rhombohedral KLi₆ZrO₆ in #166; r²SCAN; volume 10.4 Å^3/atom